Computed values

We ran r2SCAN+rVV10 on amorphous B70Si22Na8 oxide (remark: a learned potential made the glass) and found that its minimum thermal conductivity κ$_{min}$ at 300 K from the Cahill model is 0.90 W/(m·K), its high-temperature limit of the Cahill-Pohl minimum thermal conductivity is 0.99 W/(m·K), its speed of sound (longitudinal) is 4.36 km/s and its shear wave velocity is 2.60 km/s.
When amorphous Ga29In29Sn29Zn13 oxide is calculated with r2SCAN+rVV10 (remark: a learned potential made the glass), the minimum thermal conductivity κ$_{min}$ at 300 K from the Cahill model is 0.96 W/(m·K), the high-temperature limit of the Cahill-Pohl minimum thermal conductivity is 1.1 W/(m·K), the speed of sound (longitudinal) is 5.20 km/s and the shear wave velocity is 2.63 km/s.
When amorphous Ti90Bi10 oxide is calculated with r2SCAN+rVV10 (remark: a learned potential made the glass), the minimum thermal conductivity κ$_{min}$ at 300 K from the Cahill model is 1.1 W/(m·K), the high-temperature limit of the Cahill-Pohl minimum thermal conductivity is 1.3 W/(m·K), the speed of sound (longitudinal) is 5.84 km/s and the shear wave velocity is 3.03 km/s.
When amorphous Si$_{0.82}$Y$_{0.18}$O$_{1.91}$ is calculated with r2SCAN+rVV10 (remark: a learned potential made the glass), the minimum thermal conductivity κ$_{min}$ at 300 K from the Cahill model is 0.99 W/(m·K), the high-temperature limit of the Cahill-Pohl minimum thermal conductivity is 1.1 W/(m·K), the speed of sound (longitudinal) is 5.52 km/s and the shear wave velocity is 3.15 km/s.